Computed values

Task: estimate the r2SCAN+rVV10 result for Ca3MgPt2 intermetallic (P2_1/m).
Answer: net moment 0.00 μB/formula unit

Task: estimate the r2SCAN result for TlFe2S2 (thallium iron sulfide) (I4/mmm).
Answer: net moment 7.0 μB/formula unit

Q: What does r2SCAN+rVV10 give for Cs2MgH4 (I4/mmm)?
A: The total spin moment is 0.00 μB/formula unit.

Task: estimate the r2SCAN result for V2NiH6 (Immm).
Answer: magnetic moment 0.00 μB per formula unit

Task: estimate the r2SCAN result for Nb3NiSi2 (niobium nickel silicide) (P4_2/mmc).
Answer: total magnetic moment 0.00 μB per formula unit

Task: estimate the r2SCAN result for double perovskite OsBa2LiO6.
Answer: total magnetic moment 1.0 μB/formula unit

Q: What does r2SCAN give for Ba3ErRhO6 (barium erbium rhodium oxide) (R-3c) (remark: 4f moments left out)?
A: The total magnetic moment per formula unit is 0.00 Bohr magnetons.

Q: What does r2SCAN give for BaGeO4H2 (Fdd2)?
A: The net moment per formula unit is 0.00 μB.

Task: estimate the WC result for defect chalcopyrite Ga2MnSe4 (remark: other calculations of this phase find no net moment).
Answer: magnetic moment 5.00 μB/formula unit

Q: What does r2SCAN give for Fe3B (iron boride) (Pnma)?
A: The total magnetic moment is 6.83 μB per formula unit.

Q: What does r2SCAN give for Ga2HfTaN5 (gallium hafnium tantalum nitride) (Pmc2_1)?
A: The total magnetic moment is 0.00 μB/formula unit.

Task: estimate the r2SCAN result for beta-cristobalite AlPO4.
Answer: net magnetic moment 0.00 μB per formula unit

Task: estimate the r2SCAN+U result for Sr2MoO4 (strontium molybdenum oxide) (Immm) (remark: the magnetic order is undecided).
Answer: magnetic moment per formula unit 0.00 μB

Q: What does r2SCAN give for Ba5Mg4Au4 intermetallic (I4/m)?
A: The magnetic moment is 0.00 μB per formula unit.

Q: What does r2SCAN give for CrAgOF3 (P2_1) (remark: another spin order may be lower)?
A: The magnetic moment is 2.00 μB/formula unit.

Task: estimate the PBEsol result for PuSi2 (plutonium silicide) (Cmmm).
Answer: total magnetization 0.00 μB per formula unit

Q: What does r2SCAN give for K2Ge2TaNbO10 (Pna2_1)?
A: The total magnetic moment is 0.00 μB/formula unit.

Task: estimate the r2SCAN result for Y4B3 (yttrium boride) (Cmcm) (remark: the magnetic order is undecided).
Answer: net magnetic moment 0.2 μB per formula unit

Q: What does r2SCAN+U give for BaFe2F7 (barium iron fluoride) (P-1)?
A: The total spin moment is 1.0 μB per formula unit.

Task: estimate the r2SCAN result for Zr3TiMn8 (P3m1).
Answer: total magnetic moment per formula unit 0.00 Bohr magnetons

Task: estimate the r2SCAN result for Co3AgCu2 intermetallic (Pm) (remark: another spin order may be lower).
Answer: magnetic moment 5.57 μB per formula unit

Q: What does r2SCAN give for CaCuBi intermetallic (P6_3/mmc)?
A: The total magnetic moment per formula unit is 0.00 μB.

Task: estimate the r2SCAN result for CrIr2 intermetallic (Cmcm).
Answer: total spin moment 0.00 μB/formula unit

Task: estimate the r2SCAN+rVV10 result for Ti2TaS5 (titanium tantalum sulfide) (P-1).
Answer: total spin moment 0.00 μB/formula unit

Q: What does r2SCAN+U give for Mn3WO6 (R-3)?
A: The net moment per formula unit is 0.00 μB.

Q: What does r2SCAN give for Sc2Ni2Sn intermetallic (P4/mbm)?
A: The total spin moment is 0.00 μB per formula unit.

Q: What does rev-vdW-DF2 give for Nb3AlC2 (niobium aluminum carbide) (P6_3/mmc)?
A: The total magnetic moment is 0.00 μB/formula unit.

Q: What does AM05 give for Cr3Ni3C2N2 (Cm)?
A: The total spin moment per formula unit is 0.06 μB.

Q: What does r2SCAN+rVV10 give for NaReO4 (sodium rhenium oxide) (I4_1/amd)?
A: The magnetic moment is 0.00 μB/formula unit.

Q: What does rVV10 give for PbNi2Br6 (lead nickel bromide) (P-31m) (remark: another spin order may be lower)?
A: The net moment is 4.00 μB/formula unit.

Task: estimate the r2SCAN result for TaVSe5 (tantalum vanadium selenide) (I4mm) (remark: another spin order may be lower).
Answer: total magnetization 0.87 μB per formula unit

Q: What does r2SCAN give for Ga2CaSiO6 (C2)?
A: The total spin moment per formula unit is 0.00 μB.